Simulation summary

HSE06 run on orthorhombic Cd1 K4 S4 Zn1 [Pccm] finished: calculated electronic band gap = 3.50 eV